Crystal; Space group; Theory; Result
EuMg5Bi2Sb2; P-3m1; r2SCAN+rVV10; "cell volume V 283.3 Å³; number of formula units Z 1"
CuCrTiS4; Imma; MACE-MPA-0 (machine-learned potential); "unit-cell volume 497.8 Å³; number of formula units Z 4"
MgScY; I4mm; GGA-PBEsol; "cell volume V 153.5 Å³; number of atoms in the cell 6"
ZrVSn; I4/mmm; r²SCAN; "unit cell volume 242.8 Å³; number of formula units Z 4; volume per atom 20.23 Å³"